Ca2Pt4AlSn3 (space group #115)
functional: r2SCAN
formation energy: -0.85 eV/atom

Pd0.746Au0.254 (space group #225), random substitutional alloy
functional: r2SCAN
formation energy: -0.04 eV/atom

FeInF3 (space group #140)
functional: r2SCAN+U
formation energy: -2.21 eV/atom

Mo2Ru3Ag3 (space group Amm2)
functional: r2SCAN
formation energy: 0.42 eV/atom

Sr2PdCu (space group P63/mmc)
functional: r2SCAN+rVV10
formation energy: -0.31 eV/atom

Cs2ZnCrS4 (space group #70)
functional: r2SCAN+rVV10
formation energy: -1.15 eV/atom

AgAu(OH)2 (space group Pnnm)
functional: r2SCAN+rVV10
formation energy: -0.53 eV/atom

LaMnCuP2 (space group #22)
functional: SOGGA
remark: doubtful: it includes the strain energy of another functional's geometry
formation energy: -0.87 eV/atom

AgFeV2O7 (space group #2)
functional: r2SCAN+U
formation energy: -1.93 eV/atom

cesium silver indium chloride double perovskite (space group #225)
functional: vdW-DF3-opt2
formation energy: -1.59 eV/atom

Ta2RhB2 (space group #127)
functional: r2SCAN
formation energy: -0.72 eV/atom

MgIn2Ga3 (space group #15)
functional: r2SCAN
formation energy: 0.03 eV/atom

Rb2NaCoH6 (space group P-3m1)
functional: SevenNet-0 (machine-learned potential)
formation energy: -0.21 eV/atom

Ti3Fe2Ga (space group P4/mmm)
functional: PBEsol
formation energy: -0.45 eV/atom

Sc6Ga2Al (space group #189)
functional: r2SCAN
formation energy: -0.44 eV/atom

Lu5Rh4Ge10 (space group #127)
functional: r2SCAN
formation energy: -0.79 eV/atom

orthorhombic Ag8SiS6
functional: rev-vdW-DF2
remark: it relaxed far from the starting structure
formation energy: -0.22 eV/atom

Zn3Ga (space group I4/mmm)
functional: LDA
formation energy: 0.05 eV/atom

Ga2Al2BP5 (space group #160)
functional: PET-OMAD-S (machine-learned potential)
formation energy: -0.32 eV/atom

Y2Rh3Si5 (space group #15)
functional: r2SCAN
formation energy: -1.03 eV/atom

LaMoN3 (space group #40)
functional: LDA
formation energy: -1.20 eV/atom

Cs2LiCdF6 (space group Fm-3m)
functional: r2SCAN
formation energy: -2.56 eV/atom

Cu2CdO4 (space group #227)
functional: r2SCAN+U
formation energy: -0.77 eV/atom

C6H6IAs (space group #11)
functional: r2SCAN-L
remark: doubtful: it includes the strain energy of another functional's geometry
formation energy: 0.01 eV/atom

Ba5Fe8Ru2As10 (space group I4/m), no spin
functional: r2SCAN
formation energy: -0.50 eV/atom

InAu2SnBi (space group #12)
functional: r2SCAN
formation energy: -0.10 eV/atom

Fe2PdAl3 (space group #12)
functional: r2SCAN
formation energy: -0.41 eV/atom

BaMoPO6 (space group P312)
functional: r2SCAN
remark: not the ground state
formation energy: -2.42 eV/atom

silver niobate (AgNbO3) (space group #161)
functional: HSE06
formation energy: -1.94 eV/atom

tetragonal yttrium pyrogermanate
functional: r2SCAN
formation energy: -2.85 eV/atom

Ta4GeSn3 (space group #8)
functional: PBEsol
formation energy: 0.15 eV/atom

Hf2TiSnSe8 (space group C2/m)
functional: optPBE-vdW
formation energy: -1.03 eV/atom